Li2BaSi in Pmmn, no. 59 by r2SCAN → barium 5d density of states at the Fermi energy per eV per barium atom 0.11, silicon 3p density of states at the Fermi energy per eV per silicon atom 0.16
Rb2LiOCl in P4/mmm, no. 123 by LDA (remark: doubtful) → hole effective mass (harmonic mean over directions) 1.370 m_e
Ba3Ge6O12N2 in P-3, no. 147 by r2SCAN → bulk modulus K 66 GPa
La2SiO4Te in Pbcm, no. 57 by r2SCAN → E_above_hull 0.0 meV/atom, atomisation energy per atom 6.51 eV atom⁻¹, density 6.12 g/cc, heat of formation with spin-orbit effects included -3.239 eV atom⁻¹